First-principles data

Within r2SCAN+U shifted to the HSE06 gap, Cs2NaMnF6 in #139 is found to have an ordinary refractive index at 589 nm of 1.56 and a refractive index along the c axis at 589 nm of 1.51.
Within r2SCAN+U shifted to the HSE06 gap, Mg2VO3 in #164 is found to have an ordinary refractive index at 589 nm of 1.98 and a refractive index along the c axis at 589 nm of 1.88.